Computed values

According to DFT (r2SCAN), Co₂CuLa₄ in Cmcm, no. 63 has a hyperbolic window width of 0.00 eV and a mean ε2 over 800–2500 nm (interband only, no Drude term) of 48. At the DFT (r2SCAN) level, Ca3Rh7Zn2 in R-3m shows a hyperbolic window width of 0.00 eV and a mean ε2 over 800–2500 nm (interband only, no Drude term) of 59. According to DFT (r2SCAN), AuMo₂Nb₃ in P4/mmm, no. 123 has a hyperbolic window width of 0.00 eV and a mean ε2 over 800–2500 nm (interband only, no Drude term) of 48. According to DFT (r2SCAN), AlIn₄Mg₃ in I4/mmm, no. 139 has a hyperbolic window width of 0.00 eV and a mean ε2 over 800–2500 nm (interband only, no Drude term) of 55. At the DFT (r2SCAN) level, AlPd₃Zn₃ in R-3m, no. 166 shows a hyperbolic window width of 0.00 eV and a mean ε2 over 800–2500 nm (interband only, no Drude term) of 61. At the DFT (r2SCAN) level, InZn₁₂ in I4/mmm, no. 139 shows a hyperbolic window width of 0.00 eV and a mean ε2 over 800–2500 nm (interband only, no Drude term) of 81. At the DFT (r2SCAN) level, AgAl₂Au₂Sr in P-3m1, no. 164 shows a hyperbolic window width of 0.66 eV and a mean ε2 over 800–2500 nm (interband only, no Drude term) of 31. At the DFT (r2SCAN) level, Mo₃Ta₃W₂ in Immm, no. 71 shows a hyperbolic window width of 0.00 eV and a mean ε2 over 800–2500 nm (interband only, no Drude term) of 34. At the DFT (r2SCAN) level, As₂Cu₃Pd₄ in P-3m1, no. 164 shows a hyperbolic window width of 0.00 eV and a mean ε2 over 800–2500 nm (interband only, no Drude term) of 31. According to DFT (r2SCAN), In₅SnY₂ in Pbam, no. 55 has a hyperbolic window width of 0.00 eV and a mean ε2 over 800–2500 nm (interband only, no Drude term) of 41. At the DFT (r2SCAN) level, La₂Sn₅ in Cmmm, no. 65 shows a hyperbolic window width of 0.00 eV and a mean ε2 over 800–2500 nm (interband only, no Drude term) of 55. According to DFT (r2SCAN), CaMgNi3B in P6/mmm has a hyperbolic window width of 0.00 eV and a mean ε2 over 800–2500 nm (interband only, no Drude term) of 33. According to DFT (r2SCAN), Y2IrPd3Ge4 in P4mm has a hyperbolic window width of 0.00 eV and a mean ε2 over 800–2500 nm (interband only, no Drude term) of 38. According to DFT (r2SCAN), LaNiPdY in Amm2, no. 38 has a hyperbolic window width of 0.00 eV and a mean ε2 over 800–2500 nm (interband only, no Drude term) of 28. At the DFT (r2SCAN) level, Hf₄IrPd in P4/mcc, no. 124 shows a hyperbolic window width of 0.00 eV and a mean ε2 over 800–2500 nm (interband only, no Drude term) of 57.